| Crystal | Space group | Functional | Remark | Result |
|---|---|---|---|---|
| Rh2ZnH2 | No. 139 | DFT-r2SCAN | - | unit cell volume 91.00 Å³; number of formula units Z 2 |
| Ta5Cu | No. 2 | PET-OMat-S (machine-learned potential) | - | volume of the unit cell (Z = 1) 104.3 Å³ |
| KRbTiBrCl5 | No. 44 | PET-OMat-S (machine-learned potential) | - | unit cell volume 539.7 Å³; number of formula units Z 2 |
| GeSn3O8 | No. 65 | rigid-ion Morse (force field) | - | unit-cell volume 270.7 Å³; number of formula units Z 2; volume per atom 11.28 Å³ |
| Ti2GeO6 | No. 21 | DFT (LDA) | - | unit cell volume 332.4 Å³; number of atoms in the cell 18 |
| Cr3Pt2Au3 | No. 65 | DFT-PBEsol | not the ground state; doubtful: it relaxed to a cell whose proportions differ from the given one's by over 8% | unit cell volume 246.5 Å³; number of formula units Z 2; volume per atom 15.40 Å³ |
| GeZnSnO4 | No. 51 | DFT-PBE | - | unit-cell volume (Z = 2) 188.6 Å³ |
| NbN | No. 109 | DFT-PBEsol | - | volume of the unit cell (Z = 4) 85.20 Å³; volume per atom 10.65 Å³ |